rev-vdW-DF2 run on beta-ZrNCl finished: cell volume (hexagonal axes, Z = 6) = 311.9 Å³
DFT-r2SCAN run on Lu3AlO (space group Pm-3m, #221) finished: unit-cell volume = 95.74 Å³, number of atoms in the cell = 5, volume per atom = 19.15 Å³
PBE+D3 run on LiAg2Ga (space group Fm-3m, #225) finished: cell volume V (16 atoms) = 246.5 Å³
DFT-r2SCAN run on fluorite TiO2 (space group Fm-3m) finished: conventional cell volume = 110.8 Å³, number of atoms in the cell = 12, volume per atom = 9.230 Å³
MACE-MPA-0 (machine-learned potential) run on In2SbTe (space group P4/mmm, #123) finished: volume of the unit cell = 118.3 Å³, number of atoms in the cell = 4, volume per atom = 29.57 Å³
DFT-r2SCAN run on Hf3PdNiCuAl3 (space group P-6, #174) finished: cell volume = 146.4 Å³, number of atoms in the cell = 9
r2SCAN+rVV10 run on Y2ThUAs4 (space group P2/m, #10) finished: unit cell volume = 202.4 Å³, number of formula units Z = 1
DFT-r2SCAN run on BaSrTa2O7 (space group Immm, #71) finished: unit cell volume (Z = 4) = 635.4 Å³